Simulation summary

Formula & Symmetry & System & Method & Remark & Calculated highest occupied to lowest unoccupied eigenvalue gap [eV] \\
\hline
rock-salt PbSe & Fm$\bar{3}$m & S$_{Se}$ center, substituted fraction x = 1/16 & DFT (LDA) & - & 0.199 \\
ZrSn3Se8 & P-3m1 & I substituting for Se (next to 3 Sn), 1 in 24 & PBE+rVV10L & - & 0.000 \\
MoSeTe & P6$_{3}$mc & V$_{Mo}^{×}$ center, supercell of 24 atoms & DFT (LDA) & - & 0.000 \\
kesterite Cu$_{2}$ZnGeTe$_{4}$ & - & Co$_{Cu}$ center (site 1 of 2), biaxial ε$_{∥}$ = +0.8% on (001), 25% Co & DFT (LDA) & doubtful: the moment doesn't fit the electron count, so bands are partly filled on this k-mesh & 0.000 \\
RbZn$_{4}$As$_{3}$ & P4/mmm & Si$_{As}$ center (8-fold site), substituted fraction x = 1/12 & DFT (PBEsol) & - & 0.000 \\
HgZnSSe & R3m & - & DFT (PBE) & - & 0.000 \\
GeSSe & P3m1 & P$_{Se}$ center, substituted fraction x = 1/9 & PBE+D3 & - & 0.000 \\
ordered Sn$_{0.625}$Si$_{0.375}$ & Cm & C$_{Sn}$ center (site 5 of 5), 5% C substitution & hybrid DFT (HSE06) & - & 0.000 \\
ordered InP$_{0.375}$As$_{0.625}$ & P2 & Sn$_{In}$ center (site 5 of 5), 6.25% Sn substitution & DFT (LDA) & - & 0.000 \\
ordered Sn$_{0.375}$Ge$_{0.625}$ & P3m1 & P$_{Ge}$ center (site 2 of 5), 20% P substitution & DFT (r2SCAN) & - & 0.000 \\
ordered Hg$_{0.5}$Zn$_{0.5}$O & P3m1 & - & HSE03 & - & 0.184 \\